First-principles data

Within r²SCAN, MnIn2SnP4 [I-4] is found to have a net moment per formula unit of 0.00 μB.

Ba3SnP3 [P21/c] was studied in r2SCAN+rVV10, where its net magnetic moment equals 0.00 μB per formula unit.

LiSrN2 [Amm2] was studied in r²SCAN (remark: the magnetic order is undecided), where its magnetic moment equals 0.00 μB per formula unit.

Tm2TeO6 [P42/mnm] was studied in r²SCAN (remark: 4f moments left out), where its net moment equals 0.00 μB per formula unit.

Within r²SCAN, Nb5S4 [I4/m] is found to have a total spin moment of 0.00 μB per formula unit.

Within r2SCAN+U, Magnéli phase Ti7O13 (remark: the magnetic order is undecided) is found to have a total spin moment of 1.0 μB/formula unit.

Within r²SCAN, LiLa3Ge3 [Cmcm] (remark: the magnetic order is undecided) is found to have a net moment of 1.35 μB/formula unit.

2H-NbSe2 [P63/mmc] was studied in r2SCAN+D4 (remark: the magnetic order is undecided), where its total spin moment per formula unit equals 0.9 μB.

Within r²SCAN, Eu3Mg5Si5 [Pnma] is found to have a net magnetic moment of 21.11 μB per formula unit.

Within PBE0, BaDy2CuO5 [Pnma] (remark: in its own antiferromagnetic order; 4f moments left out) is found to have a magnetic moment per formula unit of 0.00 μB.

ZnCo2MnO4 [R-3m] was studied in r2SCAN+U+rVV10, where its net magnetic moment equals 0.00 μB/formula unit.

Mo4N2H [P-3m1] was studied in r²SCAN, where its magnetic moment equals 0.00 μB/formula unit.

Pa3Fe2 [R-3] was studied in r²SCAN, where its net magnetic moment per formula unit equals 0.00 μB.

AgGaSi2P4 [I-42m] was studied in HSE06+D3, where its total magnetic moment equals 0.00 μB per formula unit.

Within r²SCAN, Li2MgO2 [P-3m1] is found to have a total spin moment per formula unit of 0.00 μB.

LiAgPbSiS4 [I-4] was studied in HSE06+D3, where its magnetic moment per formula unit equals 0.00 μB.